[GGA-PBEsol] GaP: bulk elastic modulus = 85 GPa; vs expt.: bulk modulus = 88.2 GPa (zincblende, ultrasonic)